Within r2SCAN+rVV10, monoclinic Al2Ag2Te3Se (space group C2, no. 5) is found to have an n-type DOS effective mass of 0.16 mₑ, a 300 K effective density of conduction-band states N_C of 1.5e+18 per cm³, an energy separation between the two lowest conduction bands of 0.70 eV, an effective mass of holes of 0.54 mₑ, an effective hole mass for density of states calculations of 0.64 mₑ and a VB effective density of states at 300 K of 1.3e+19 per cm³.
monoclinic CuAsTeSe (space group C2/m, no. 12) was studied in HSE06 hybrid DFT, where its theoretical smallest direct band-gap energy E_g,dir equals 0.62 eV.
Within r2SCAN meta-GGA, a (1 0 0) slab of tetragonal ZnCdMg2Se4 (space group I-42m, no. 121) (t_film = 5.9 Å) is found to have a surface ionization potential of 6.2 eV.
monoclinic C11H13FO4 (space group C2, no. 5) was studied in r2SCAN+rVV10, where its first-neighbor distance r(H–O) equals 0.98 Å, its first-neighbor distance r(C–H) equals 1.08 Å, its first-neighbor distance r(C–F) equals 1.35 Å, its distance between nearest carbon atoms equals 1.38 Å and its first-neighbor distance r(C–O) equals 1.41 Å.
Within r2SCAN shifted to the HSE06 gap, Cm2H4Te (space group R-3m) is found to have a n_o(589 nm) of 3.06 and an index of refraction for c-polarized light (589 nm) of 3.11.
The Sn_In defect in orthorhombic In2AuCuS4 (space group Fmm2, no. 42) was studied in r2SCAN with HSE06 band edges, where its emission FWHM at 300 K for hole capture in charge state 0 equals 0.35 eV.
Within r2SCAN meta-GGA, a random alloy of Ni2.25Pd0.75B (space group Pnma) is found to have a cell volume per atom of 10 Å3/atom.
hexagonal InRuLa3 (space group P6_3/mmc, no. 194) was studied in r2SCAN meta-GGA, where its 400–700 nm absorption cross section per volume of a sphere in water in the small-particle limit equals 16 μm²/μm³ and its 700–1350 nm absorption cross section per volume of a sphere in water in the small-particle limit equals 4.4 μm²/μm³.